Calculated properties

r2SCAN+U predicts that α-manganese tetrafluoride has a volume of the conventional unit cell (Z = 16) of 964.0 Å³ and a volume per atom of 12.05 Å³.

r2SCAN+SOC gives Rh2IrCu3 [Amm2] a volume of the conventional unit cell of 154.4 Å³ and a number of formula units Z of 2.